Computed values

Ba3Sb4 (Fdd2), (1 0 0) facet, outermost layer 2 Sb, subsurface 3 Ba, from the bulk band edges | HSE | surface electron affinity: 3.0 eV